Q: What does PET-MAD-S 1.6 (machine-learned potential) give for Mg₃Hg₂Te₅ [R3m]?
A: The unit cell volume (hexagonal axes, 30 atoms) is 1034 Å³.

Task: estimate the r²SCAN result for Y₁₂Ni₆Sb [Im3̄].
Answer: unit cell volume (Z = 2) 924.2 Å³

Q: What does GGA-PBEsol give for Mg4Pb4Te3SSe4 [P1]?
A: The unit-cell volume is 414.9 Å³ and the number of formula units Z is 1.

Task: estimate the r²SCAN result for LaZn₂PN₄ [I4̄2m].
Answer: volume of the unit cell 190.9 Å³ and number of atoms in the cell 16